Calculations on AgCdCr4Se8 (F-43m, No. 216) with DFT (r2SCAN) yield a net moment of 11.22 μB/formula unit. Calculations on KCu4Sb2 (R-3m, No. 166) with DFT (PBEsol) yield a net moment of 0.00 μB/formula unit. With BEEF-vdW, we obtain for H4CoO2F2 (C2/m) (remark: other calculations of this phase find no net moment) a net moment of 3.00 μB/formula unit. With r2SCAN+rVV10, we obtain for BeGa2Te2 (I-4m2, No. 119) a net moment of 0.00 μB/formula unit. Calculations on CuNiMnTe3 (P2_1/m, No. 11) with r2SCAN+rVV10 yield a net moment of 2.95 μB/formula unit. With r2SCAN+rVV10, we obtain for BaSF (C2/m) a net moment of 0.00 μB/formula unit. Calculations on KCu2VSe4 (Ama2, No. 40) with DFT (PBE) yield a net moment of 0.00 μB/formula unit. With DFT (r2SCAN), we obtain for Co2RhTe4 (Fd-3m, No. 227) a net moment of 0.00 μB/formula unit. Calculations on BaBi7V8O32 (P1, No. 1) with DFT (r2SCAN) yield a net moment of 0.00 μB/formula unit. With DFT (r2SCAN), we obtain for Bi8Cu7S15 (Pm) a net moment of 0.00 μB/formula unit. With DFT-LDA, we obtain for PuB2C (R-3m, No. 166) a net moment of 4.46 μB/formula unit. Calculations on Sr2ErPt4Si3 (P-4m2, No. 115) with DFT (PBEsol) (remark: another spin order may be lower) yield a net moment of 2.69 μB/formula unit. With r2SCAN+rVV10, we obtain for Sr5IrSnN2 (P4/mmm, No. 123) a net moment of 0.00 μB/formula unit. Calculations on Ni8AuCoSn2 (P3m1, No. 156) with TM (remark: another spin order may be lower) yield a net moment of 2.63 μB/formula unit. With r2SCAN+rVV10, we obtain for cubic Cs2NaFeCl6 a net moment of 0.00 μB/formula unit. Calculations on CaGeF6 (P42/mcm) with DFT (r2SCAN) yield a net moment of 0.00 μB/formula unit. Calculations on La2FeIr4Si3 (P-4m2, No. 115) with hybrid DFT (HSE06) (remark: not the ground state) yield a net moment of 2.75 μB/formula unit. Calculations on YFe3Al9 (C2/m, No. 12) with DFT (PBE) yield a net moment of 3.22 μB/formula unit. Calculations on FeZnSn2O6 (R3) with DFT (r2SCAN) (remark: another spin order may be lower) yield a net moment of 4.09 μB/formula unit. With DFT (PBE), we obtain for NaVMoCl6 (P312, No. 149) a net moment of 0.00 μB/formula unit. Calculations on CoS2 (Pa-3) with PBE+U yield a net moment of 1.00 μB/formula unit. With DFT (r2SCAN), we obtain for luzonite Ga3AlAs4 a net moment of 0.00 μB/formula unit. With DFT (r2SCAN), we obtain for Fe6SnSi (P4/mmm) a net moment of 15.13 μB/formula unit. Calculations on Ca2IrAlP2 (Ibam, No. 72) with vdW-DF3-opt2 yield a net moment of 0.00 μB/formula unit. With B1WC, we obtain for PrTeF (P4/nmm, No. 129) (remark: another spin order may be lower) a net moment of 2.00 μB/formula unit. With r2SCAN+rVV10, we obtain for Na2MgSn2S6 (C2/m, No. 12) a net moment of 0.00 μB/formula unit. Calculations on Pt3Co2 (Cmmm, No. 65) with hybrid DFT (HSE06) (remark: another spin order may be lower) yield a net moment of 5.59 μB/formula unit. Calculations on RbUTiO5 (C2/c, No. 15) with r2SCAN+U yield a net moment of 0.00 μB/formula unit. Calculations on Er3CuAu2Al3 (P-62m, No. 189) with DFT (r2SCAN) (remark: 4f moments left out) yield a net moment of 0.00 μB/formula unit. With r2SCAN+rVV10, we obtain for Cs2AgAlI6 (Fm-3m, No. 225) a net moment of 0.00 μB/formula unit. Calculations on Zn2AlNbN4 (I-4, No. 82) with r2SCANh yield a net moment of 0.00 μB/formula unit. With PBEsol+SOC, we obtain for PrCoSi (P4/nmm) (remark: other calculations of this phase find no net moment) a net moment of 1.83 μB/formula unit.